Computed values

r2SCAN+D3(BJ) predicts that Nb3VTe8 (P-6m2) has a density of states within about 0.4 eV of the Fermi level of 0.458 states/eV per atom, a spin polarisation near the Fermi level of -7.29 %, a shear modulus (Hill average) of 22.80 GPa, a Young's modulus (Hill average) of 56.53 GPa, an elastic constant C11 of 99.19 GPa and an elastic constant C12 of 31.09 GPa.